Simulation summary

According to LDA (VWN), HfNaTeSe [R3m] (at 8 GPa) has a near-Fermi-level density of states (DOS, window half-width ≈ 0.2 eV) of 0.409 states/eV per atom and a ⟨v_F⟩ of 5.175 10⁵ m/s.